Within DFT-r2SCAN, nickel incorporated on the hafnium sublattice (4-fold site) in tetragonal Hf3Si2 (P4/mbm) (site fraction 1/18) is found to have a density of states N(E) averaged over approximately EF ± 0.4 eV of 0.609 states/eV per atom. Mo13Cr3 (Amm2) was studied in DFT-r2SCAN, where its 4d orbital population per Mo atom (occupied states) equals 5.2, its Mo 4d-band center vs. EF (occupied states) equals -2.91 eV, its 3d orbital population per Cr atom (occupied states) equals 5.0 and its Cr 3d-band center vs. EF (occupied states) equals -2.32 eV.